r²SCAN with spin–orbit coupling predicts that holes in Sr3P6O6N8 (P-3) has a S (600 K, doping 1e+18 cm⁻³) of 672 μV K⁻¹, a S (600 K, doping 1e+19 cm⁻³) of 473 μV K⁻¹, a S (600 K, doping 1e+20 cm⁻³) of 275 μV K⁻¹ and a S (600 K, doping 1e+21 cm⁻³) of 86 μV K⁻¹.
MVS gives PtFeMnTi (Pmmm, No. 47) (uniaxial strain ∥ [001]: +2.4%) (remark: doubtful) an average DOS within approximately ±0.2 eV of the Fermi level of 0.529 states/eV per atom, an average electron speed at the Fermi level of 2.962 10⁵ m/s, a spin polarization near E_F of -73.65 % and a max. atomic spin moment m_s of 3.487 Bohr magnetons.
r2SCAN predicts that ZrLa2CaO6 (R3, No. 146) has a convex hull distance ΔE_hull of 23 meV per atom, a cohesive energy of the solid of 6.90 eV atom⁻¹ and a density ρ of 5.59 g/cc.
SevenNet-l3i5 (machine-learned potential) gives CuAu2Co2Sb (P-6m2, No. 187) a minimum optical phonon frequency ω_min at the Γ point (imaginary modes negative) of -97.56 cm-1.